First-principles data

[r2SCAN shifted to the HSE06 gap] rhombohedral Cu3Li2O8Sb (space group R-3): computed absorption onset relative to the band gap = 0.19 eV, optical absorption edge at 10 μm⁻¹ (direct transitions only) = 2.44 eV, direct contribution to the absorption coefficient at 589 nm = 0.00 per μm, ideal PCE at 0.5 μm absorber thickness (direct transitions only) = 15.8 %
[r2SCAN+U shifted to the HSE06 gap] triclinic B4BaO12V3 (space group P1): computed absorption onset relative to the band gap = 0.01 eV, optical absorption edge at 10 μm⁻¹ (direct transitions only) = 1.34 eV, direct contribution to the absorption coefficient at 589 nm = 0.00 per μm, ideal PCE at 0.5 μm absorber thickness (direct transitions only) = 25.6 %